DFT results

CsPdTc2O8 (space group #12) / r2SCAN shifted to the HSE06 gap / n(0): 2.42 / high-frequency dielectric constant: 5.86 / real refractive index (589 nm): 2.98 / double refraction at long wavelengths: 0.441 / birefringence Δn at 589 nm: 1.227 / photon energy at which the direct absorption coefficient reaches 1 μm⁻¹: 1.26 eV
Nb2Si2O8(SO4) (space group #9) / r2SCAN shifted to the HSE06 gap / n(0): 1.77 / high-frequency dielectric constant: 3.13 / real refractive index (589 nm): 1.81 / double refraction at long wavelengths: 0.041 / birefringence Δn at 589 nm: 0.047 / νd: 28
BiCrUO6 (space group #163) / r2SCAN+U shifted to the HSE06 gap / n(0): 2.29 / high-frequency dielectric constant: 5.26 / real refractive index (589 nm): 2.39 / double refraction at long wavelengths: 0.112 / birefringence Δn at 589 nm: 0.121 / νd: 16
Mn3GeI8 (space group #166) / r2SCAN+U+rVV10 shifted to the HSE06 gap / n(0): 2.32 / high-frequency dielectric constant: 5.40 / real refractive index (589 nm): 2.47 / double refraction at long wavelengths: 0.086 / birefringence Δn at 589 nm: 0.118 / νd: 12
Tl2GaPaCl8 (space group #10) / r2SCAN+rVV10 shifted to the HSE06 gap / n(0): 1.94 / high-frequency dielectric constant: 3.75 / real refractive index (589 nm): 2.11 / double refraction at long wavelengths: 0.173 / birefringence Δn at 589 nm: 0.263 / photon energy at which the direct absorption coefficient reaches 1 μm⁻¹: 2.30 eV
C8H3ClO3 (space group P-1) / r2SCAN+rVV10 shifted to the HSE06 gap / n(0): 1.82 / high-frequency dielectric constant: 3.33 / real refractive index (589 nm): 1.89 / double refraction at long wavelengths: 0.380 / birefringence Δn at 589 nm: 0.439 / νd: 15
RbKBiF6 (space group #163) / r2SCAN shifted to the HSE06 gap / n(0): 1.47 / high-frequency dielectric constant: 2.17 / real refractive index (589 nm): 1.49 / double refraction at long wavelengths: 0.022
Mn2ScInO6 (space group R3) / r2SCAN+U shifted to the HSE06 gap / n(0): 2.63 / high-frequency dielectric constant: 6.94 / real refractive index (589 nm): 2.80 / double refraction at long wavelengths: 0.003 / birefringence Δn at 589 nm: 0.975 / photon energy at which the direct absorption coefficient reaches 1 μm⁻¹: 1.71 eV
RbAuI2Br (space group #12) / r2SCAN+rVV10 shifted to the HSE06 gap / n(0): 3.25 / high-frequency dielectric constant: 10.6 / double refraction at long wavelengths: 1.765 / birefringence Δn at 589 nm: 1.205 / photon energy at which the direct absorption coefficient reaches 1 μm⁻¹: 0.74 eV
KLi2Br3 (space group #71) / r2SCAN+rVV10 shifted to the HSE06 gap / n(0): 1.71 / high-frequency dielectric constant: 2.93 / real refractive index (589 nm): 1.74 / double refraction at long wavelengths: 0.022 / birefringence Δn at 589 nm: 0.024 / νd: 38
Ca2PbSnCl8 (space group #10) / r2SCAN+rVV10 shifted to the HSE06 gap / n(0): 1.89 / high-frequency dielectric constant: 3.56 / real refractive index (589 nm): 1.94 / double refraction at long wavelengths: 0.037 / birefringence Δn at 589 nm: 0.040 / νd: 23
Rb2CeCl6 (space group #164) / r2SCAN+rVV10 shifted to the HSE06 gap / n(0): 1.79 / high-frequency dielectric constant: 3.22 / real refractive index (589 nm): 1.86 / double refraction at long wavelengths: 0.042 / birefringence Δn at 589 nm: 0.052 / νd: 14